DFT results

With DFT-PBEsol, we obtain for LaNi (space group Cmcm) a cell volume of 173.3 Å³ and a number of formula units Z of 4.
Calculations on TlCu3Se2 (space group C2/m) with r2SCANh yield a cell volume (Z = 4) of 475.0 Å³.
With DFT-PBEsol, we obtain for AlNiF6 (space group R-3) (remark: doubtful: two programs disagree under PBEsol) a cell volume (hexagonal axes, 24 atoms) of 267.5 Å³ and a volume per atom of 11.14 Å³.
With DFT-PBEsol, we obtain for LaPd6Sb (space group P4/mmm) a cell volume of 135.1 Å³ and a number of formula units Z of 1.
With DFT-PBEsol, we obtain for BaScGeF (space group P4/nmm) a cell volume (8 atoms) of 195.4 Å³.
With r2SCAN+U+rVV10, we obtain for K3Cu2Cl6 (space group Immm) a cell volume of 543.4 Å³, a number of formula units Z of 2 and a volume per atom of 24.70 Å³.
With SevenNet-0 (machine-learned potential), we obtain for Nb2Co8NiTi (space group P3m1) a cell volume (Z = 1) of 147.3 Å³.
With optB88-vdW, we obtain for SnGe5Pb2 (space group R3m) a cell volume (hexagonal axes) of 716.8 Å³ and a number of atoms in the cell of 24.